Simulation summary

compound	symmetry	case	theory	remark	result
LaFeN₂	P3₁21	at 600 K	r²SCAN	-	frequency ω at which the normalized cumulative κ_L reaches 50% 54 1/cm; frequency ω at which the normalized cumulative κ_L reaches 90% 109 1/cm
La2CoSn	R3m	+1.6% biaxial strain in the (11-20) plane, other dimensions held	LDA	-	calculated electronic band gap 0.00 eV
rubidium hexachlorotechnetate(IV) (Rb₂TcCl₆)	Fm-3m	-	r2SCAN+rVV10	-	T_ord (mean field) 19 K; Weiss temperature θ_W -57 K; magnon bandwidth 6.6 meV; highest magnon speed 4.9 km/s
AgIn₄SnSe₈	R3m	-	r2SCAN+rVV10	-	N_4d(E_F) of Ag in states/(eV·Ag atom) 0.032; N_5s(E_F) of In in states/(eV·In atom) 0.051; N_5p(E_F) of In in states/(eV·In atom) 0.037; N_5s(E_F) of Sn in states/(eV·Sn atom) 0.62; N_5p(E_F) of Sn in states/(eV·Sn atom) 0.054; N_4p(E_F) of Se in states/(eV·Se atom) 0.17
CsK₂Mo₃F₁₂	R-3m	-	r2SCAN+U	-	electron DOS mass m_de 1.6 m_0; N_c at 300 K 5.3e+19 per cm³; ΔE to next CB (same spin) 0.38 eV; energy offset to the CBM of the other spin channel 0.12 eV; effective hole mass 6.0 m_0; hole DOS effective mass 6.9 m_0
Y₂C₃N₆	C2/m	-4.5% biaxial strain in the (001) plane, other dimensions held	LDA	-	strain-induced change in total energy 37.99 meV per atom; average in-plane normal stress (+ tensile, − compressive) -12.37 GPa
AgGa(SeO4)2	C2/m	electrons	HSE06+SOC	-	Seebeck coefficient at 600 K and a carrier concentration of 1e+18 cm⁻³ -473 uV/K; Seebeck coefficient at 600 K and a carrier concentration of 1e+19 cm⁻³ -278 uV/K; Seebeck coefficient at 600 K and a carrier concentration of 1e+20 cm⁻³ -110 uV/K
Pd₃PtCu₂	Cmmm	-	r²SCAN	-	average QTAIM atomic volume of Pd 14.9 Å³; average QTAIM atomic volume of Pt 17.0 Å³; average QTAIM atomic volume of Cu 11.0 Å³
CoIr₅	Amm2	-	r²SCAN	-	formation energy per atom 0.06 eV/atom
Mo2Cr3C2	C2/m	(010) surface, ending in Mo2Cr3C2 over Mo2Cr3C2	r²SCAN	-	work function 4.05 eV
Pb₃₁BiSe₃₂	Pm-3m	-	r2SCAN+rVV10	-	density 8.20 g/cc; decomposition energy ΔE_d (compound minus competing phases) 9 meV per atom; E_coh 3.53 eV/atom; density of states at the Fermi level 0.11 per eV per atom
SrLa₃Mn₄O₁₂	Im-3m	-	r2SCAN+U	-	density of electronic states at ε_F 0.077 per eV per atom
AcAg₂HgF₈	P-1	-	r²SCAN	-	site-projected magnetic moment of Ag 0.32 Bohr magnetons
C₂₀H₂₄N₂O₆	P-1	-	r2SCAN+rVV10	-	average electron effective mass 1.70 m_0
CeCo9Si4	I4/mcm	-	r²SCAN	-	N_5d(E_F) of Ce in states/(eV·Ce atom) 0.41; N_4f(E_F) of Ce in states/(eV·Ce atom) 1.05; N_3d(E_F) of Co in states/(eV·Co atom) 0.33; N_3p(E_F) of Si in states/(eV·Si atom) 0.23
TiTaO₄	I4₁md	-	r²SCAN	-	formation energy per atom -3.15 eV/atom
FeOs₂O₈	P-3	-	r2SCAN+rVV10	-	site-projected magnetic moment of Fe 3.48 Bohr magnetons; site-projected magnetic moment of Os -0.34 Bohr magnetons
NbCuSi₂	P4/nmm	-	r²SCAN	-	cell volume per atom 14.0 Å³ per atom
La₂Pt₂Ag	P4/mbm	-	r²SCAN	-	plasma frequency 3.20 eV; square root of the mean-square Fermi velocity 3.61 ×10⁵ m/s; ρ·λ 19.6 ×10⁻¹⁶ Ω m²; ħω_p,min 3.05 eV; ħω_p (max) 3.48 eV; ρ × λ (best axis) 15.5 ×10⁻¹⁶ Ω m²
Rb3TeF	Pm-3m	+1% biaxial strain in the (001) plane	HSE06	-	lowest zone-center optical phonon frequency (negative if imaginary) 44.69 1/cm
LaCe₃Ac₂N₆	C2/m	-	HSE06	-	largest sphere-integrated Ce moment magnitude 0.85 Bohr magnetons
Pt2NiAuAl6	P3m1	-	EAM (force field)	without LO-TO splitting	ω_max(Γ) 310 1/cm
ScZn2Si2	C2/m	-	r²SCAN	-	ε_2^inter(0.5 eV) 20; ε_2^inter(0.75 eV) 28; ε_2^inter(1 eV) 29; ε_2^inter(1.25 eV) 27; ε_2^inter(1.5 eV) 22; ε_2^inter(2 eV) 18
BaSrMgSi2O7	P21	Li on Sr's site	r2SCAN with HSE06 band edges	further charges may be stable	(0/-) charge transition level above the VBM 1.79 eV; (0/-) charge transition level below the CBM 4.51 eV